Computed values

MgMnN2 (space group R-3m, No. 166) by r2SCAN meta-GGA -> total spin moment 0.00 μB/formula unit
K5ThP3 (space group C2/m, No. 12) by r2SCAN+rVV10 -> total spin moment 0.00 μB/formula unit
Ba3Ca3GaBi2F (space group Amm2, No. 38) by r2SCAN+rVV10 -> total spin moment 0.00 μB/formula unit
Nb4O5I10 (space group P2, No. 3) by HSE06+D3 -> total spin moment 0.00 μB/formula unit
KTlO2 (space group R-3m, No. 166) by r2SCAN+rVV10 -> total spin moment 0.00 μB/formula unit
SrMg9Pd3 (space group C2/m, No. 12) by r2SCAN meta-GGA -> total spin moment 0.00 μB/formula unit
Ba11As4Se5 (space group P1) by r2SCAN meta-GGA -> total spin moment 0.00 μB/formula unit
CsNpCuPo3 (space group Cmcm, No. 63) by r2SCAN+rVV10 -> total spin moment 0.00 μB/formula unit
BaFeTeO6 (space group P312) by HSE06 hybrid DFT (remark: doubtful: the run may have ended in a false, metastable or unconverged electronic or spin state) -> total spin moment 2.00 μB/formula unit
Zn2SnSe4 (space group I-4, No. 82) by r2SCAN+rVV10 -> total spin moment 0.00 μB/formula unit
PbFeO2 (space group P4/mmm) by r2SCAN meta-GGA (remark: another spin order may be lower) -> total spin moment 3.64 μB/formula unit
Ga3AlO6 (space group R3, No. 146) by r2SCAN meta-GGA -> total spin moment 0.00 μB/formula unit
Ti2MnGe2 (space group P4/mbm, No. 127) by r2SCAN meta-GGA -> total spin moment 2.19 μB/formula unit
ZrAu2 (space group I4/mmm, No. 139) by r2SCAN meta-GGA -> total spin moment 0.00 μB/formula unit
Bi2O2Se (bismuth oxyselenide) (space group P-3m1, No. 164) by HSE06+D3 -> total spin moment 0.00 μB/formula unit
Ni6CoSb (space group P-6m2, No. 187) by DFT-LDA (remark: another spin order may be lower) -> total spin moment 3.24 μB/formula unit
BeB4ON4 (space group R3m, No. 160) by HSEsol -> total spin moment 0.00 μB/formula unit
Fe4ZnGaN2 (space group P-6m2, No. 187) by MS0 (remark: another spin order may be lower) -> total spin moment 7.55 μB/formula unit
Hf3Cd4B4 (space group P-3m1, No. 164) by r2SCAN meta-GGA -> total spin moment 0.00 μB/formula unit
UTi2O6 (space group C2/m) by r2SCAN meta-GGA (remark: the magnetic order is undecided) -> total spin moment 2.00 μB/formula unit
KTi2BiTe (space group I4mm, No. 107) by r2SCAN meta-GGA -> total spin moment 0.00 μB/formula unit
NiSO4 (space group Cmcm) by HSE06+D3 (remark: D3 may have made this false; in its own antiferromagnetic order) -> total spin moment 0.00 μB/formula unit
PbFeF7 (space group Cmcm, No. 63) by r2SCAN+U -> total spin moment 0.00 μB/formula unit
Tl2V4O10(TeO3) (space group P1, No. 1) by r2SCAN meta-GGA -> total spin moment 0.00 μB/formula unit
Cu3Co2Ni (space group P-3m1) by optB86b-vdW (remark: another spin order may be lower) -> total spin moment 3.21 μB/formula unit
C10H10FeN4O10 (space group P-1, No. 2) by LDA+U -> total spin moment 4.00 μB/formula unit
Ti2CoCu (space group P4/mmm, No. 123) by v2-sregTM -> total spin moment 0.29 μB/formula unit
YCo2Ga3 (space group Cmcm, No. 63) by r2SCAN meta-GGA -> total spin moment 0.00 μB/formula unit
BiInO4 (space group Cmmm, No. 65) by r2SCAN meta-GGA -> total spin moment 0.00 μB/formula unit
SrAu2S2 (space group I41/amd) by r2SCAN meta-GGA -> total spin moment 0.00 μB/formula unit
HoScO2Br2 (space group Amm2, No. 38) by r2SCAN+rVV10 (remark: 4f moments left out) -> total spin moment 0.00 μB/formula unit
MnBi (manganese bismuth) (space group P6_3/mmc, No. 194) by DFT-LDA -> total spin moment 3.40 μB/formula unit